MS1 predicts that tetragonal Y2CuAl (P4/mmm) has a volume per atom of 22.3 Å³ per atom.

r2SCAN+rVV10 predicts that tetragonal Rb2BaSnTe4 (I-42m) has a formation energy relative to the convex hull of 12 meV per atom, an atomization energy per atom of 3.32 eV atom⁻¹, a ρ of 4.98 g/cm³ and a formation energy E_f calculated with spin–orbit coupling (SOC) of -1.149 eV atom⁻¹.